DFT results

When Ga3AlPAs3 in Pmm2, orthorhombic is calculated with PBEsol, the directionally averaged hole effective mass (harmonic mean) is 0.152 m_0.

When Ba2AuSb2 in C2/m, monoclinic is calculated with r2SCAN+rVV10, the CIE L* is 71, the a* coordinate in CIELAB color space is 1, the CIELAB b* (+ yellow, − blue) is 0.00 and the C* is 1.

When Ba2MnPt3Sn4 in P-4m2, tetragonal is calculated with r²SCAN, the worst-axis resistivity scaling figure of merit ρ0 × λ is 50.6 ×10⁻¹⁶ Ω m² and the spin polarization of the current is 12 %.

We ran r²SCAN on TaFeNiRh in Pmmm, orthorhombic and found that its Ta spin moment magnitude (with SOC) is 0.39 μB, its Fe spin moment magnitude (with SOC) is 2.39 μB and its total spin mag. moment incl. SO coupling is 1.90 μB per formula unit.